Computed values

Crystal, Space group, System, Method, Result
Nb6C3N, R3, -, DFT-r2SCAN, "ε″ (interband, 0.5 eV) 36; ε″ (interband, 0.75 eV) 33; ε″ (interband, 1 eV) 40; ε″ (interband, 1.25 eV) 35; ε″ (interband, 1.5 eV) 30; ε″ (interband, 2 eV) 26"
MgSO4, Pnma, "H interstitial defect, in the growth that favours it most", r2SCAN with HSE06 band edges, E_form (EF at midgap) 1.91 eV